1. trigonal TlSnGaF$_{6}$ [P3, #143]: DFT-PBEsol (remark: doubtful) volume of the unit cell 152.3 Å³, number of formula units Z 1, volume per atom 16.93 Å³